PET-OMat-S+D3(BJ) (machine-learned potential) run on InGa5TeSe5 (Cm) finished: conventional cell volume (Z = 2) = 631.4 Å³
PBEsol run on Ta2CoCu (P4/mmm) finished: unit-cell volume (4 atoms) = 56.67 Å³
PET-OMat-S (machine-learned potential) run on ordered Sc0.5Ga0.5N (P-4m2) finished: unit-cell volume (4 atoms) = 52.92 Å³
PW91 run on Ru2Pt (P-3m1) finished: conventional cell volume (3 atoms) = 43.45 Å³
SevenNet-l3i5 (machine-learned potential) run on NpSn3 (Pm-3m) finished: conventional cell volume (Z = 1) = 101.3 Å³
PBEsol run on AuSnSb (P3m1) finished: unit cell volume (Z = 1) = 73.05 Å³
PET-OMat-S (machine-learned potential) run on Zr3InCN3 (P4/mmm) finished: unit-cell volume = 100.6 Å³, number of formula units Z = 1, volume per atom = 12.58 Å³
HSE06 run on ordered Cd0.25Hg0.25Zn0.5Te (P-42m) finished: volume of the conventional unit cell = 256.4 Å³, number of atoms in the cell = 8, volume per atom = 32.05 Å³
PBEsol run on IrRhAl2 (Fm-3m) finished: volume of the unit cell = 212.0 Å³, number of atoms in the cell = 16, volume per atom = 13.25 Å³
PBE run on ordered BeGe0.6Si0.4N2 (P1) finished: conventional cell volume = 181.0 Å³, number of atoms in the cell = 20
PBE+D3 run on Sr (Fm-3m) finished: volume of the unit cell = 208.4 Å³, number of atoms in the cell = 4, volume per atom = 52.11 Å³
SCAN+rVV10 run on K2AsF5 (I4mm) finished: cell volume = 257.2 Å³, number of atoms in the cell = 16
r²SCAN run on In3S4 (P-43m) finished: volume of the conventional unit cell = 195.1 Å³, number of atoms in the cell = 7
PET-OMAD-S (machine-learned potential) run on Mg3Sn3S5Se (P3m1) finished: cell volume (Z = 1) = 252.2 Å³, volume per atom = 21.02 Å³
HSE06 run on KCuZnF6 (F-43m) finished: volume of the unit cell (Z = 4) = 484.2 Å³, volume per atom = 13.45 Å³
PBE run on orthorhombic ruthenium ditelluride finished: cell volume V (Z = 2) = 144.5 Å³
r²SCAN run on CaMg2Zn (P4/nmm) finished: volume of the conventional unit cell = 195.5 Å³, number of formula units Z = 2
PBEsol run on SrGeBr6 (R-3m) finished: volume of the conventional unit cell (hexagonal axes) = 857.3 Å³, number of formula units Z = 3
LAK run on Ag3AuSe2 (R-3m) finished: cell volume V (hexagonal axes) = 556.6 Å³, number of formula units Z = 3
r2SCAN+rVV10 run on Cs2ThBr6 (P-3m1) finished: volume of the unit cell = 338.4 Å³, number of formula units Z = 1, volume per atom = 37.60 Å³
r²SCAN run on Mg2Pt3O8 (P63mc) finished: conventional cell volume (26 atoms) = 295.4 Å³
MACE-MPA-0 (machine-learned potential) run on Li2PtSb (F-43m) finished: unit cell volume (Z = 4) = 253.8 Å³, volume per atom = 15.86 Å³
SevenNet-0 (machine-learned potential) run on TiNb6In (Pm-3) finished: cell volume (8 atoms) = 150.4 Å³
PBEsol run on KSrHfBiO6 (F-43m) finished: volume of the unit cell (Z = 4) = 562.2 Å³
HSE06 run on TiV2Mo9 (Immm) finished: volume of the conventional unit cell (24 atoms) = 358.9 Å³
HSEsol run on Ti2TaGe2Si4 (C222) finished: unit cell volume (Z = 2) = 257.6 Å³
r2SCAN+D4 run on NbO2(ClO2) (P21) finished: unit-cell volume (Z = 2) = 174.1 Å³
HSE06+D3 run on berndtite (tin disulfide) (P-3m1) finished: unit cell volume = 65.31 Å³, number of atoms in the cell = 3, volume per atom = 21.77 Å³
r²SCAN run on FeRh4ZnSn2 (P4/mmm) finished: unit cell volume (Z = 1) = 119.8 Å³, volume per atom = 14.97 Å³
HSE06 run on Sn2PbSi (I-42d) finished: volume of the conventional unit cell = 512.4 Å³, number of formula units Z = 4, volume per atom = 32.03 Å³
PBE run on HfTaFe4 (P-3m1) finished: volume of the conventional unit cell = 163.0 Å³, number of formula units Z = 2
PBE+D3(BJ) run on InAlSe3 (P63/mmc) finished: cell volume V = 243.5 Å³, number of formula units Z = 2, volume per atom = 24.35 Å³